Computed values

Calculations on VPtB3 [Cmcm, orthorhombic] with DFT (PBEsol) yield a net moment of 0.00 μB/formula unit.
Calculations on Fe4MnCo2Pt [P4/mmm, tetragonal] with r2SCAN meta-GGA (remark: another spin order may be lower) yield a magnetic moment of 19.13 μB per formula unit.